DFT results

r²SCAN+U gives Mn2KO4 in P-1, #2 an elastic constant C11 of 210 GPa, an elastic constant C12 of 77.4 GPa, an elastic constant C13 of 23.8 GPa, an elastic constant C22 of 216 GPa, an elastic constant C23 of 30.6 GPa and an elastic constant C33 of 121 GPa.
Experimentally, unstrained MgSe (zinc blende, F-43m) has a band gap of 4.05 eV (300 K). HSE12 predicts that zinc-blende MgSe in F-43m (+2.4% biaxial strain in the (001) plane, other dimensions held) has a calculated minimum direct band gap of 3.682 eV.
r2SCAN predicts that Al2Ni6Sc3 in Im-3m, #229 has a shear modulus G of 70.2 GPa, a Young's modulus of elasticity of 177 GPa, a Poisson's ratio ν of 0.26, a theoretical density of 5.73 g/cc, a bulk modulus of 124 GPa and a universal anisotropic index of 0.47.
Measurements on MnFe2O4 (spinel, Fd-3m) find a bulk modulus of 185 GPa. r²SCAN+U predicts that MnFe2O4 in Pc has a bulk modulus K of 75 GPa.
r²SCAN with HSE06 band edges gives hydrogen at an interstitial site (H_i) in AlZn2CuSe4 in I-42m, #121 (optimal growth conditions for forming the defect) a defect formation energy with E_F halfway between the VBM and CBM of 1.99 eV.
r2SCAN predicts that AlPt6Sr2B in R-3m, #166 has a DOS at E_F with SOC of 0.35 per eV per atom.
r2SCAN gives CuAu7Ga2Sb2 in I4/mmm an interband part of Im ε(ω) at a photon energy of 3 eV of 7.1 and an interband part of Im ε(ω) at a photon energy of 5 eV of 4.4.
r2SCAN predicts that the (0001) surface plane of RuMg2LiH7 in P6_3/mmc, #194 (terminated by LiH over 3 H, from the bulk band edges) has a surface ionisation energy of 4.9 eV.
r2SCAN predicts that SrBa2Si2 in P4/mbm, #127 has a distance to the convex hull of 79 meV per atom, an E_coh per atom of 3.46 eV/atom and a theoretical density of 3.93 g/cc.
r2SCAN gives SrFeIrP2 in I-4m2 a largest spin magnetic moment in an atom-centered sphere of 2.19 μ_B.
r2SCAN predicts that the (021) surface of LaCuZn2 in Cmcm (ending in La over Zn) has an out-of-plane displacement of outer lanthanum atoms (positive away from the slab centre) of -0.07 angstrom.
r2SCAN predicts that Hf5Ru6Sn in Immm has an optical dielectric constant (real part, 633 nm) of 12 and an ε_2 at 633 nm of 20.
TPSS predicts that HgAgCr4Se8 in F-43m, #216 (remark: doubtful: it includes the strain energy of another functional's geometry) has an E_form of -0.5 eV/atom.
HSE06 predicts that Li2ReF6 in P42/mnm has a calculated band gap of 4.0 eV.
r²SCAN+rVV10 gives C14H9MnO7 in P-1, #2 a distance to the convex hull of 307 meV per atom, an E_coh per atom of 5.32 eV/atom and a theoretical density of 1.67 g/cc.
r2SCAN gives In2Mg3Ba2 in C2/m, #12 a mean atomic volume of 33 Å³ per atom.
r²SCAN+U gives MnV2P3O12 in C2/c, #15 a magnetic polarization J of 0.11 T and a spin polarization at E_F of -100 %.
r²SCAN+U predicts that NaIn2WF8 in C2/m has a distance to the convex hull of 181 meV per atom and a theoretical density of 5.17 g/cc.
r²SCAN+rVV10 gives Mo2S5 (molybdenum(V) sulfide) in P3m1, #156 an E_form of -0.8 eV/atom.
r2SCAN gives PdCo6Y12 in Im-3, #204 a T_ord (mean field) of 273 K and a Weiss constant θ of 273 K.
r2SCAN predicts that SnTa6Sb in Pm-3, #200 has a ⟨V_Bader⟩(Ta) of 17.3 Å³, a ⟨V_Bader⟩(Sn) of 21.0 Å³ and a ⟨V_Bader⟩(Sb) of 22.4 Å³.
r²SCAN+rVV10 shifted to the HSE06 gap predicts that qtz-C8H4F6N4Zn has a n(0) of 1.60, an ε_inf of 2.56, a n(589 nm) of 1.62, a long-wavelength birefringence of 0.007, a birefringence at 589 nm of 0.010 and a constringence of 37.
DD-RSH-CAM predicts that hafnium-site aluminum (Al_Hf) in baddeleyite-type hafnium oxide has a charge-state transition level (+/−) referenced to the VBM of 1.94 eV and a charge-state transition level (+/−) under the CBM of 4.92 eV.
r2SCAN gives SnAlMg2 in I4/mmm, #139 a principal EFG component V_zz at the Mg site of 0.02 ×10²¹ V/m², a principal EFG component V_zz at the Al site of -1.84 ×10²¹ V/m², an electric field gradient asymmetry η at the aluminum nucleus of 0.00, an Al quadrupolar coupling constant C_Q (absolute value) of 6.54 MHz, a highest pure quadrupole resonance frequency of aluminum of 1.96 MHz and a principal EFG component V_zz at the Sn site of -3.20 ×10²¹ V/m².